## C15 TiCo2 (Fd-3m)
EAM (force field) results
conventional cell volume (24 atoms): 314.6 Å³

## triclinic Sc5S7 (P-1)
DFT-r2SCAN results
conventional cell volume: 246.6 Å³
number of formula units Z: 1

## orthorhombic BAsO3 (Pna21)
DFT-r2SCAN results
conventional cell volume (20 atoms): 317.6 Å³

## trigonal Ga5AlN4As2 (P3m1)
DFT-r2SCAN results
conventional cell volume (12 atoms): 176.1 Å³

## W2Mo3 (I4/mmm)
DFT-r2SCAN results
conventional cell volume: 157.4 Å³
number of formula units Z: 2
volume per atom: 15.74 Å³

## monoclinic InGaAl2N4 (Cm)
DFT-PBEsol results
conventional cell volume: 190.2 Å³
number of atoms in the cell: 16

## tetragonal SnPb (P4/mmm)
DFT-PBEsol results
conventional cell volume (2 atoms): 56.58 Å³

## CdCN2 (R-3m)
revTPSS results
conventional cell volume (hexagonal axes, 12 atoms): 161.5 Å³

## orthorhombic RuCuAl2 (Cmme)
MACE-MPA-0 (machine-learned potential) results
conventional cell volume (Z = 4): 216.5 Å³

## ScAs (P63/mmc)
DFT-r2SCAN results
conventional cell volume: 84.48 Å³
number of formula units Z: 2

## monoclinic LaHTeSe (Pm)
rVV10 results
conventional cell volume (8 atoms): 222.9 Å³

## cubic PtC (Fm-3m)
DFT-r2SCAN results
conventional cell volume (Z = 4): 88.00 Å³